Simulation summary

Q: What does r2SCAN, Reuss's bound at 300 K give for BeB₂S₄ [I-4]?
A: The Reuss bulk modulus at 300 K by r2SCAN is 92.6 GPa.